Simulation summary

TaRu₂Al (space group I4̄m2) by r²SCAN-L => cell volume 118.8 Å³, number of atoms in the cell 8, volume per atom 14.85 Å³
ordered AgPbBr₀.₅Cl₂.₅ (space group Cm) by HSE06 => cell volume 681.7 Å³, number of atoms in the cell 20